Computed values

When celestine (SrSO4) is calculated with optB88-vdW, the conventional cell volume (24 atoms) is 309.8 Å³.
We ran r²SCAN+D3(BJ)-ATM on YAlO3 (space group R-3) and found that its volume of the unit cell (hexagonal axes) is 335.7 Å³ and its number of formula units Z is 6.
We ran PET-OMat-S (machine-learned potential) on Mg4S2SeTe (space group P3m1) and found that its unit-cell volume is 213.1 Å³, its number of formula units Z is 1 and its volume per atom is 26.63 Å³.
We ran PBEsol on NaCaSb (space group P4/nmm) and found that its volume of the conventional unit cell is 203.5 Å³ and its number of atoms in the cell is 6.
We ran r²SCAN+D3(BJ)-ATM+SOC on Cs3Ag3As2 (space group R-3m) and found that its unit-cell volume (hexagonal axes) is 780.3 Å³ and its number of atoms in the cell is 24.
When LaAu2B2 (space group I4/mmm) is calculated with optB88-vdW, the conventional cell volume is 163.1 Å³ and the number of atoms in the cell is 10.
When PrNiGe (space group P63/mmc) is calculated with PBEsol, the unit-cell volume is 111.9 Å³ and the number of formula units Z is 2.
When InGa2 (space group I4/mmm) is calculated with LDA, the volume of the unit cell (Z = 2) is 118.2 Å³ and the volume per atom is 19.70 Å³.
When NaScTe (space group I4/mmm) is calculated with PBEsol, the unit cell volume (12 atoms) is 315.4 Å³.
When CrB-type VB (space group Cmcm) is calculated with PBEsol, the unit cell volume is 70.80 Å³ and the number of formula units Z is 4.
We ran r2SCAN on Cs2Sn2Br5Cl (space group Pmc21) and found that its conventional cell volume is 734.4 Å³ and its number of formula units Z is 2.
We ran r²SCAN+rVV10 on TiO(CO3) (space group P21/c) and found that its cell volume V is 257.3 Å³, its number of formula units Z is 4 and its volume per atom is 10.72 Å³.